First-principles data

Compound	Space group	Functional	Result
Al1 F6 Ir1	#148	r²SCAN	mean on-site interatomic force constant (IFC) for Al 365 N/m; mean on-site interatomic force constant (IFC) for Ir 627 N/m; mean on-site interatomic force constant (IFC) for F 185 N/m
Bi1 Ca2 O5 Zn1	#36	r²SCAN	mean on-site interatomic force constant (IFC) for Ca 119 N/m; mean on-site interatomic force constant (IFC) for Bi 261 N/m; mean on-site interatomic force constant (IFC) for Zn 165 N/m; mean on-site interatomic force constant (IFC) for O 125 N/m
Ag2 F8 Ru1	#12	r²SCAN	mean on-site interatomic force constant (IFC) for Ag 112 N/m; mean on-site interatomic force constant (IFC) for Ru 809 N/m; mean on-site interatomic force constant (IFC) for F 126 N/m
C40 TaGe2	-	r²SCAN	mean on-site interatomic force constant (IFC) for Ta 206 N/m; mean on-site interatomic force constant (IFC) for Ge 150 N/m